[PBE+D3(BJ)] manganese thiogallate in R3m: unit cell volume (hexagonal axes, Z = 3) = 417.5 Å³, volume per atom = 19.88 Å³
[PET-OMat-S (machine-learned potential)] Cr2ZrTiN4 in Pmm2: unit cell volume = 79.09 Å³, number of atoms in the cell = 8, volume per atom = 9.886 Å³